Compound & Space group & Functional & Mean interatomic distance between lead and its 6 nearest neighbouring atoms [angstrom] & Mean interatomic distance between tin and its 6 nearest neighbouring atoms [angstrom] \\
\hline
Ca3 Pb1 Se6 Sn2 & C2/m, No. 12 & DFT-r2SCAN & 3.037 & 2.993 \\